According to r2SCAN, Rb3Na2Os2O11 (P1) has a volume of the unit cell of 311.4 Å³, a number of formula units Z of 1 and a volume per atom of 17.30 Å³.
At the PBEsol level, tetragonal Rh2Nb3Li17Te8 (P4/nmm, tetragonal) shows a unit cell volume of 1248 Å³ and a number of formula units Z of 2.
According to r2SCAN+rVV10, rhombohedral IrKTe2 (R-3m, rhombohedral) has a conventional cell volume (hexagonal axes, Z = 3) of 332.3 Å³.
At the r2SCAN level, stannite HgCu2GeTe4 shows a unit cell volume of 458.9 Å³ and a number of atoms in the cell of 16.
According to r2SCAN, rhombohedral MoTe2F (R-3m, rhombohedral) has a volume of the unit cell (hexagonal axes) of 278.2 Å³, a number of formula units Z of 3 and a volume per atom of 23.19 Å³.
At the r2SCAN level, orthorhombic InKSe (Cmcm, orthorhombic) shows a cell volume V (12 atoms) of 378.5 Å³ and a volume per atom of 31.54 Å³.
According to r2SCAN, orthorhombic Ni3ThSi2 (Imma, orthorhombic) has a unit cell volume (24 atoms) of 347.0 Å³ and a volume per atom of 14.46 Å³.
According to SevenNet-l3i5 (machine-learned potential), monoclinic Ta2YLuO8 (P2, monoclinic) has a unit cell volume of 151.8 Å³ and a number of formula units Z of 1.
At the SevenNet-l3i5 (machine-learned potential) level, rhombohedral BeCs4As2 (R-3m, rhombohedral) shows a unit-cell volume (hexagonal axes) of 964.5 Å³ and a number of atoms in the cell of 21.
According to AM05, Zn6S4SeTe (P3m1) has a unit cell volume (Z = 1) of 255.4 Å³.
At the r2SCANh level, orthorhombic Ta4Hf2CaSrO12 (Pmm2, orthorhombic) shows a cell volume V of 499.2 Å³ and a number of atoms in the cell of 40.
According to r2SCAN, delafossite CuLaO2 has a cell volume (hexagonal axes) of 217.1 Å³ and a number of atoms in the cell of 12.
According to PBE, rhombohedral Ru4GeSi3 (R3, rhombohedral) has a conventional cell volume (hexagonal axes) of 326.9 Å³ and a number of formula units Z of 3.
At the PET-OMat-S (machine-learned potential) level, orthorhombic V2ZrHfO8 (C222, orthorhombic) shows a unit cell volume of 310.0 Å³, a number of formula units Z of 2 and a volume per atom of 12.92 Å³.
According to MACE-MPA-0 (machine-learned potential), monoclinic Mo4V (C2/m, monoclinic) has a unit cell volume (Z = 2) of 153.0 Å³ and a volume per atom of 15.30 Å³.
At the PET-OMat-S (machine-learned potential) level, cubic FeAlCa6O2 (Fm-3m, cubic) shows a cell volume V of 916.7 Å³ and a number of formula units Z of 4.
According to PBEsol, BaBO3 (P1) has a unit cell volume of 154.7 Å³ and a number of atoms in the cell of 10.
At the PBEsol level, tetragonal Al3Ag5 (P4/mmm, tetragonal) shows a volume of the conventional unit cell of 128.2 Å³ and a number of atoms in the cell of 8.
According to r2SCAN+rVV10, hexagonal SnHgSeTe (P-6m2, hexagonal) has a volume of the conventional unit cell of 258.1 Å³, a number of atoms in the cell of 8 and a volume per atom of 32.26 Å³.
At the PET-MAD-S 1.6 (machine-learned potential) level, Cs5H4F (C2/m) shows a unit cell volume (Z = 2) of 620.2 Å³.
According to r2SCAN+rVV10, triclinic Zr2O6C (P-1, triclinic) has a volume of the unit cell (Z = 2) of 206.5 Å³.
According to r2SCAN, monoclinic Cd5SrSe6 (C2/m, monoclinic) has a unit-cell volume (Z = 2) of 582.0 Å³.
At the r2SCAN level, monoclinic AlGa2SbAs2 (Cm, monoclinic) shows a cell volume (12 atoms) of 297.0 Å³.
According to PET-MAD-S 1.6 (machine-learned potential), tetragonal AlN (P42/mnm, tetragonal) has a unit cell volume of 86.60 Å³ and a number of atoms in the cell of 8.
At the r2SCAN level, rhombohedral Cu2PdLa4Si3HCl (R3m, rhombohedral) shows a cell volume V (hexagonal axes) of 762.1 Å³, a number of formula units Z of 3 and a volume per atom of 21.17 Å³.
At the r2SCAN level, Sr5Be10Sc4O21 (Imm2) shows a cell volume V of 861.6 Å³, a number of atoms in the cell of 80 and a volume per atom of 10.77 Å³.
According to MACE-MPA-0 (machine-learned potential), tetragonal InSc4N5 (I4/m, tetragonal) has a cell volume V of 234.0 Å³, a number of formula units Z of 2 and a volume per atom of 11.70 Å³.
According to PBEsol, chalcopyrite GaCuSe2 has a cell volume V of 343.5 Å³ and a number of atoms in the cell of 16.
According to OFR2, cubic TiWTa2 (Fm-3m, cubic) has a volume of the conventional unit cell of 269.2 Å³ and a number of formula units Z of 4.
At the PET-OMat-S (machine-learned potential) level, orthorhombic CrMg2SeO8 (Amm2, orthorhombic) shows a conventional cell volume (24 atoms) of 305.6 Å³ and a volume per atom of 12.73 Å³.
According to EAM (force field), hcp Au (P63/mmc, hexagonal) has a unit cell volume (2 atoms) of 34.06 Å³ and a volume per atom of 17.03 Å³.
According to r2SCAN, GaSi3C3N (Pm) has a volume of the conventional unit cell of 84.16 Å³, a number of atoms in the cell of 8 and a volume per atom of 10.52 Å³.